Calculated properties

* cubic lithium thallium lanthanum chloride (LiTl₂LaCl₆) (space group No. 225): r2SCAN+rVV10 unit cell volume 1130 Å³, number of atoms in the cell 40
* orthorhombic Ta-Ru-Rh compound Ta₅Ru₆Rh (space group No. 71): r²SCAN unit cell volume (Z = 2) 370.3 Å³, volume per atom 15.43 Å³
* monoclinic zinc vanadium telluride (ZnV₂Te₄) (space group No. 12): r²SCAN conventional cell volume (Z = 2) 348.3 Å³
* monoclinic barium terbium manganese oxide (BaTb₂Mn₂O₇) (space group No. 12): PBE+U volume of the unit cell 628.8 Å³, number of atoms in the cell 48
* Ba3CaBe4(CN2)2N4 (space group P4/nbm): r²SCAN volume of the conventional unit cell 489.2 Å³, number of atoms in the cell 36
* Y4FeNi3 (space group I4/mmm): SevenNet-l3i5 (machine-learned potential) cell volume (Z = 4) 621.8 Å³
* rhombohedral CuSbSe₂ (space group No. 160): DFT-LDA conventional cell volume (hexagonal axes, Z = 3) 295.0 Å³
* Ba3Ni2O4(PO4)2 (space group C2/m): r2SCAN+U unit-cell volume (Z = 2) 534.3 Å³
* ThOs4B4 (space group P42/n): r2SCAN+rVV10 volume of the unit cell (Z = 2) 229.3 Å³
* CuAu-ordered InGaP2 (space group P-4m2): GFN1-xTB (tight binding) cell volume V 96.31 Å³, number of formula units Z 1
* cubic bismuth copper oxide (BiCu₆O₈) (space group No. 225): r²SCAN unit-cell volume 805.2 Å³, number of formula units Z 4
* hexagonal rubidium sodium lutetium oxide (RbNaLu₂O₄) (space group No. 194): r²SCAN unit cell volume 233.6 Å³, number of formula units Z 2